monoclinic scandium indium sulfide (Sc6InS3) (P21/m)
functional: DFT (r2SCAN)
second-order elastic constant C44: 47.8 GPa
second-order elastic constant C55: 42.7 GPa
second-order elastic constant C66: 30.4 GPa
second-order elastic constant C15: -7.0 GPa
second-order elastic constant C25: 9.1 GPa
second-order elastic constant C35: -15.0 GPa

tetragonal Li8N2Te (I41md)
functional: DFT (r2SCAN)
second-order elastic constant C11: 107 GPa
second-order elastic constant C12: 23.9 GPa
second-order elastic constant C13: 21.8 GPa
second-order elastic constant C33: 102 GPa
second-order elastic constant C44: 37.0 GPa
second-order elastic constant C66: 41.5 GPa

tetragonal CoSb2O4 (P42/m)
functional: r²SCAN+U
second-order elastic constant C11: 67.3 GPa
second-order elastic constant C12: 57.9 GPa
second-order elastic constant C13: 38.5 GPa
second-order elastic constant C33: 125 GPa
second-order elastic constant C44: 20.9 GPa
second-order elastic constant C66: 39.0 GPa

YHfAu6 (Pmm2)
functional: DFT (r2SCAN)
second-order elastic constant C11: 219 GPa
second-order elastic constant C12: 101 GPa
second-order elastic constant C13: 102 GPa
second-order elastic constant C22: 161 GPa
second-order elastic constant C23: 119 GPa
second-order elastic constant C33: 226 GPa